Compound	Space group	Method	EFG tensor eigenvalue Vzz for Sc [×10²¹ V/m²]	EFG tensor eigenvalue Vzz for Cr [×10²¹ V/m²]	EFG tensor eigenvalue Vzz for Zn [×10²¹ V/m²]	Zn quadrupolar asymmetry parameter ηQ	Unsigned quadrupole coupling constant (QCC) of Zn [MHz]	Highest ν_NQR(Zn) [MHz]
cubic Zn₄CrSc	#216	DFT-r2SCAN	0.00	0.00	0.30	0.00	0.883	0.265